Computed values

Calculations on Cd₃ZnSe₃Te [P3m1] with DFT-PBEsol yield a hole mass (harmonic mean over directions) of 0.178 m_e, a shear modulus (Hill average) of 16.80 GPa, a Young's modulus (Hill average) of 45.45 GPa, an elastic constant C11 of 74.88 GPa and an elastic constant C12 of 42.03 GPa. Calculations on cubic SrTiO₃ (under +1.5% shear between [001] and [110]) with vdW-DF-C09 yield a hole mass (harmonic mean over directions) of 1.113 m_e, an energy relative to the unstrained cell of 1.021 meV/atom and a shear stress of 1.829 GPa. Calculations on Cd₂Sb₂O₇ [C2/m] with DFT-r2SCAN yield a hole mass (harmonic mean over directions) of 2.092 m_e, a shear modulus (Hill average) of 25.03 GPa, a Young's modulus (Hill average) of 68.70 GPa, a Poisson's ratio (Hill average) of 0.372 and a longitudinal speed of sound in a polycrystal of 4.678 km/s. With BLYP, we obtain for CsAuH3 [I4/mmm] a hole mass (harmonic mean over directions) of 0.822 m_e. Calculations on B2Al2NAsP2 [C2] with DFT-r2SCAN yield a hole mass (harmonic mean over directions) of 0.336 m_e, a highest zone-centre vibration of the computed cell of 771.1 cm⁻¹ and an energy of mixing from B2Al2NP3 and B2Al2NAs3 in the C2 structure of -18.40 meV/atom. Calculations on BaSrSe₂O₆ [R-3] with r2SCAN+D4 yield a hole mass (harmonic mean over directions) of 2.177 m_e. With DFT-PBEsol, we obtain for Ca4PAsBr2 [P2/m] a hole mass (harmonic mean over directions) of 0.610 m_e, a shear modulus (Hill average) of 22.35 GPa, a Young's modulus (Hill average) of 55.68 GPa, a Poisson's ratio (Hill average) of 0.246 and a longitudinal speed of sound in a polycrystal of 4.477 km/s. With DFT-PBEsol, we obtain for Rb₄RuO₄ [C2/m] (remark: doubtful: the gap is so narrow that the bands may be inverted) a hole mass (harmonic mean over directions) of 4.967 m_e.